Compound & Space group & Functional & Result \\
\hline
Ag4 Al3 & P-1, No. 2 & DFT (r2SCAN) & Bader volume averaged over Ag sites 19.4 Å3; Bader volume averaged over Al sites 12.4 Å3 \\
Pd4 Pt3 Zn1 & C2/m, No. 12 & DFT (r2SCAN) & Bader volume averaged over Pd sites 14.5 Å3; Bader volume averaged over Pt sites 16.7 Å3; Bader volume averaged over Zn sites 10.7 Å3 \\
Ca1 Ni1 Zn1 & P6_3/mmc, No. 194 & DFT (r2SCAN) & Bader volume averaged over Ca sites 14.2 Å3; Bader volume averaged over Ni sites 22.8 Å3; Bader volume averaged over Zn sites 21.6 Å3 \\
LaRuSi3 & I4mm & DFT (r2SCAN) & Bader volume averaged over La sites 20.3 Å3; Bader volume averaged over Ru sites 20.9 Å3; Bader volume averaged over Si sites 16.5 Å3 \\
Zr2O(PO4)2 & Cmce & DFT (r2SCAN) & Bader volume averaged over Zr sites 9.9 Å3; Bader volume averaged over P sites 2.8 Å3; Bader volume averaged over O sites 15.8 Å3 \\
Co1 Dy6 Te2 & P-62m, No. 189 & r2SCAN+rVV10 & Bader volume averaged over Dy sites 21.8 Å3; Bader volume averaged over Co sites 27.9 Å3; Bader volume averaged over Te sites 36.5 Å3 \\
Ir2 Pt1 Zn4 & Cmmm, No. 65 & DFT (r2SCAN) & Bader volume averaged over Ir sites 19.1 Å3; Bader volume averaged over Pt sites 19.3 Å3; Bader volume averaged over Zn sites 11.9 Å3 \\
Sc5Pd4Ga & P4/mmm & DFT (r2SCAN) & Bader volume averaged over Sc sites 11.1 Å3; Bader volume averaged over Pd sites 25.1 Å3; Bader volume averaged over Ga sites 24.7 Å3 \\
Cl1 Pr1 S1 & P2_1/c, No. 14 & r2SCAN+rVV10 & Bader volume averaged over Pr sites 19.7 Å3; Bader volume averaged over S sites 31.0 Å3; Bader volume averaged over Cl sites 31.8 Å3 \\
Bi2 Na2 Rb3 Tl1 & P3m1, No. 156 & r2SCAN+rVV10 & Bader volume averaged over Rb sites 33.2 Å3; Bader volume averaged over Na sites 13.7 Å3; Bader volume averaged over Tl sites 45.3 Å3; Bader volume averaged over Bi sites 72.0 Å3 \\
Ti4CoGa3 & Pmm2 & DFT (r2SCAN) & Bader volume averaged over Ti sites 11.6 Å3; Bader volume averaged over Co sites 17.8 Å3; Bader volume averaged over Ga sites 19.6 Å3 \\
Cs4 Eu1 F12 Mg3 & R-3m, No. 166 & DFT (r2SCAN) & Bader volume averaged over Cs sites 33.3 Å3; Bader volume averaged over Eu sites 18.4 Å3; Bader volume averaged over Mg sites 4.5 Å3; Bader volume averaged over F sites 15.6 Å3 \\